First-principles data

1. Hg2TcBr8 (C2/m, no. 12): r²SCAN+rVV10 distance to the convex hull 25 meV per atom, cohesive energy per atom 2.35 eV atom⁻¹, theoretical density 5.67 g/cm³, ΔHf (incl. SOC) -0.523 eV atom⁻¹
2. Ca2In/CdZnTe2(110) contact: r²SCAN with HSE06 band edges (remark: this method failed its lab check) Schottky barrier Φp 1.44 eV
3. CrMo5Te8 (P1): r²SCAN+rVV10 formation energy from the elements -0.26 eV atom⁻¹
4. BaPdP (I41md, no. 109): SCAN+rVV10 (remark: doubtful: it includes the strain energy of another functional's geometry) formation energy from the elements -1.03 eV atom⁻¹
5. BaLaAlS4 (P21/m, no. 11): GW (G₀W₀@r²SCAN) calculated VBM–CBM gap 3.24 eV
6. PbBeZn2Te4 (P3m1, no. 156): r²SCANh calculated minimum direct energy gap 1.905 eV
7. Zr5AlSn2 (I4/mcm), (210) surface: PBEsol surface energy per unit area 1.82 J/m²
8. K2ScSbTe3S (Pm): PBEsol atomic volume 30.9 Å³/atom
9. GaAl3As2PSb (Pm), +1% biaxial strain in the (001) plane, other dimensions held: M11 calculated VBM–CBM gap 4.93 eV
10. LiTl3Mn2Cl8 (P-3m1): r²SCAN+U+rVV10 shifted to the HSE06 gap n⊥c (λ = 589 nm) 1.89, refractive index along the c axis at 589 nm 1.98
11. SrIrSb (Pnma, no. 62): r²SCAN total DOS at the Fermi energy calculated with SOC 0.54 per eV per atom
12. Hg3BeTe4 (P-43m): r²SCAN+rVV10 C11 61.2 GPa, C12 40.1 GPa, C44 23.9 GPa
13. RbScS2 (R-3m), (10-14) surface: r²SCAN surface energy per unit area 0.33 J/m²
14. W2N3 (Cm): r²SCAN compression modulus 287 GPa
15. Y4Hf3O12 (P-1), N on O's site, site 2i at 0.48 0.12 0.41: r²SCAN with HSE06 band edges trap level Et − Ev (+3/+2) 0.96 eV, trap depth Ec − Et (+3/+2) 5.16 eV, trap level Et − Ev (0/-1) 2.21 eV, trap depth Ec − Et (0/-1) 3.90 eV
16. Ca2GeAs2 (P21/c, no. 14): r²SCAN number of electrons in occupied 4s states per Ge atom 1.4, VBM-referenced center of mass of the occupied Ge 4s partial DOS -8.92 eV, number of electrons in occupied 4p states per Ge atom 2.8, number of electrons in occupied 4s states per As atom 1.7, VBM-referenced center of mass of the occupied As 4s partial DOS -10.20 eV, number of electrons in occupied 4p states per As atom 4.4
17. Cu6InO8 (Fm-3m, no. 225): r²SCAN, harmonic highest r2SCAN phonon frequency 591 cm-1, minimum r2SCAN phonon frequency at cell-doubling zone-boundary points (negative if imaginary) 71 cm-1, ω_upper/ω_lower of the lowest phonon gap (r2SCAN, 1 if none) 1, r2SCAN harmonic volumetric specific heat at 298 K 2.531 MJ/(m³·K)
18. V2CoPtH (P4/mmm, no. 123): r²SCAN shortest Co–H distance 1.88 Å, shortest V–H distance 1.89 Å, shortest V–Pt distance 2.67 Å
19. Cs6ReAs4 (P63mc, no. 186): r²SCAN+rVV10 width of the hyperbolic energy window 0.00 eV, CIE 1976 a,b chroma 12, CIELAB L* 52, CIE a* -11, b* 2, minimum plasma frequency over polarization directions 0.56 eV
20. F-43m ScPtSb(110) on F-43m HfPdSn(110): r²SCAN+rVV10 with HSE06 band edges VBO (ScPtSb − HfPdSn) 0.46 eV, CBO (ScPtSb − HfPdSn) 0.66 eV
21. Ca2HfZrP4 (P2/m, no. 10): PET-MAD-S 1.6 (machine-learned potential) elastic-constant Debye temperature TD 423.3 K
22. NiP/Si(110) contact: r²SCAN interface energy per unit area 0.99 J/m²
23. Na4Cu2O3 (Cmcm, no. 63), temperature: 300, mass of: Na, mass: 39.1: Boltzmann equation in PET-MAD, on a structure that the potential relaxed and DFT didn't, with Na's mass set to 39.1 average lattice thermal conductivity at 300 K from the Boltzmann transport equation (machine-learned potential, mass of one element changed) 3.48 W/(m K), phonon thermal conductivity κph in the best heat-conducting direction at 300 K with the mass of one atomic species altered (Boltzmann transport, machine learning interatomic potential) 3.91 W/(m K), smallest principal value of the MLIP-based BTE lattice thermal conductivity tensor at 300 K with the mass of one element artificially altered 3.03 W/(m K), ratio of κph along the most conductive direction to that along the least conductive at 300 K with one element assigned a different mass (Boltzmann transport, ML force field) 1.29, mean lattice thermal conductivity κl at 300 K from Boltzmann transport using an ML potential, with all elements monoisotopic and one assigned a different mass 3.49 W/(m K), average fractional linewidth Γ/ω at T = 300 K from the ML-potential phonon BTE with a fictitious mass for one atomic species 2.85 %
24. PbTcO4Br (C2/m): r²SCAN+rVV10 hole effective mass along the c axis 0.67 mₑ
25. MnScThO5 (Pc, no. 7): r²SCAN+U atomic volume 12.3 Å³/atom
26. Nd14Cu2P6S7 (P63/mmc, no. 194), (10-10) face: r²SCAN surface energy per unit area 1.51 J/m²
27. TiTa4Mn5 (P4/mmm): PBEsol compression modulus 244 GPa
28. La2Ni4InSn3 (P-4m2, no. 115): r²SCAN zz component of the La electric-field-gradient tensor in its principal axis system 4.27 ×10²¹ V/m², electric field gradient asymmetry η at the lanthanum nucleus 0.33, unsigned quadrupole coupling constant (QCC) of La 21.3 MHz, max. NQR freq. (La) 4.51 MHz, zz component of the In electric-field-gradient tensor in its principal axis system -6.33 ×10²¹ V/m², electric field gradient asymmetry η at the indium nucleus 0.00
29. a-AlHfOx (Al:Hf = 78:22): r²SCAN+rVV10 (remark: a learned potential made the glass) ion-clamped dielectric constant 3.19, static dielectric constant 11.1
30. RbCaSbBr6 (P312, no. 149): PBEsol atomic volume 38.5 Å³/atom
31. Co2Pd2Ni3 (Cm, no. 8), under +4.5% shear between [010] and [100]: HSE06 calculated VBM–CBM gap 0.00 eV
32. Ni7Ge2Si (I4/mmm, no. 139): r²SCAN mean atoms-in-molecules (AIM) basin volume for Ni 11.6 Å³, mean atoms-in-molecules (AIM) basin volume for Ge 13.9 Å³, mean atoms-in-molecules (AIM) basin volume for Si 11.1 Å³